Calculated properties

Compound; Symmetry; Functional; Calculated energy difference ΔEg between the smallest direct and fundamental band gaps using the optimally tuned (OT) hybrid [eV]
InSe₃; P1, no. 1; an optimally tuned hybrid (PBE-based, with a spin-orbit correction); 0.06